First-principles data

## C15 SmRu2, Ru-99 Mossbauer data
DFT-r2SCAN results
isomer shift against Ru metal (Ru): 0.14 mm/s
quadrupole coupling (Ru): -0.23 mm/s
field gradient Vzz (Ru): -2.92 ×10²¹ V/m²
field gradient's asymmetry (Ru): 0.00

## V5Ru2Rh (space group I4/mmm), Ru-99 Mossbauer data
DFT-r2SCAN results
isomer shift against Ru metal (Ru): 0.15 mm/s
quadrupole coupling (Ru): -0.68 mm/s
field gradient Vzz (Ru): -8.73 ×10²¹ V/m²
field gradient's asymmetry (Ru): 0.45